{"compound": "Li4BaBi2", "space_group": "R-3m", "method": "r2SCAN", "volume of the unit cell (hexagonal axes) [Å³]": 550.8, "number of atoms in the cell": 21}
{"compound": "LiAlS2", "space_group": "R3m", "method": "PET-OMAD-S (machine-learned potential)", "volume of the unit cell (hexagonal axes) [Å³]": 233.0, "number of formula units Z": 3}
{"compound": "TiTaGe2Si2", "space_group": "F222", "method": "PET-OMAD-S (machine-learned potential)", "volume of the unit cell (Z = 4) [Å³]": 357.1}
{"compound": "CaZn2P2", "space_group": "P-3m1", "method": "PBEsol", "volume of the unit cell (5 atoms) [Å³]": 92.66, "volume per atom [Å³]": 18.53}
{"compound": "Sr2Co2O5", "space_group": "Ima2", "method": "HSE06", "volume of the unit cell [Å³]": 479.9, "number of atoms in the cell": 36}
{"compound": "LuRhGe", "space_group": "Pnma", "method": "r2SCAN", "volume of the unit cell [Å³]": 213.5, "number of atoms in the cell": 12}
{"compound": "CuSbF6", "space_group": "R-3", "method": "PBEsol", "volume of the unit cell (hexagonal axes) [Å³]": 387.8, "number of atoms in the cell": 24}
{"compound": "RbCl", "space_group": "P63/mmc", "method": "HSE06", "volume of the unit cell [Å³]": 147.7, "number of atoms in the cell": 4}
{"compound": "FeIrCu2", "space_group": "P4mm", "method": "r2SCAN+rVV10", "remark": "not the ground state", "volume of the unit cell (4 atoms) [Å³]": 49.33}
{"compound": "KTlAu2Te2", "space_group": "C2/m", "method": "PET-MAD-S 1.6 (machine-learned potential)", "volume of the unit cell [Å³]": 370.2, "number of atoms in the cell": 12}
{"compound": "FeNi", "space_group": "R-3m", "method": "PET-OMat-S (machine-learned potential)", "volume of the unit cell (hexagonal axes, 6 atoms) [Å³]": 67.31, "volume per atom [Å³]": 11.22}
{"compound": "Pb2HfNbO6", "space_group": "Fm-3m", "method": "SevenNet-l3i5 (machine-learned potential)", "volume of the unit cell (40 atoms) [Å³]": 565.4}
{"compound": "ZrI2", "space_group": "C2/m", "method": "r2SCAN+D3", "volume of the unit cell (30 atoms) [Å³]": 958.2}
{"compound": "CsLa2CuS4", "space_group": "Cmcm", "method": "r2SCAN+rVV10", "volume of the unit cell (Z = 4) [Å³]": 860.5}
{"compound": "BaPdAlSi2", "space_group": "I-4m2", "method": "PET-OMAD-S (machine-learned potential)", "volume of the unit cell (Z = 2) [Å³]": 196.6, "volume per atom [Å³]": 19.66}
{"compound": "Sr2Sb2O2Te3", "space_group": "C2/m", "method": "r2SCAN", "volume of the unit cell [Å³]": 498.1, "number of atoms in the cell": 18}
{"compound": "Cs2KFeF6", "space_group": "Fm-3m", "method": "r2SCAN+U", "volume of the unit cell [Å³]": 739.6, "number of formula units Z": 4}
{"compound": "Ti2Se", "space_group": "P63/mmc", "method": "r2SCAN", "volume of the unit cell (Z = 2) [Å³]": 105.2}
{"compound": "cinnabar-type HgSe", "method": "LDA", "volume of the unit cell [Å³]": 145.1, "number of formula units Z": 3, "volume per atom [Å³]": 24.19}
{"compound": "ZrMoS4", "space_group": "Cm", "method": "PBE+D3(BJ)", "volume of the unit cell (12 atoms) [Å³]": 229.0}
{"compound": "ZrNbTe2I2", "space_group": "Imm2", "method": "r2SCAN+rVV10", "volume of the unit cell (24 atoms) [Å³]": 742.8}
{"compound": "FeNi3B4", "space_group": "Pm", "method": "PBEsol", "volume of the unit cell (Z = 1) [Å³]": 62.27}
{"compound": "Cu3AgSb4S8", "space_group": "Pm", "method": "r2SCAN", "volume of the unit cell (Z = 1) [Å³]": 345.7}
{"compound": "fluorite-type SrF2", "method": "revPBE", "volume of the unit cell [Å³]": 209.4, "number of atoms in the cell": 12, "volume per atom [Å³]": 17.45}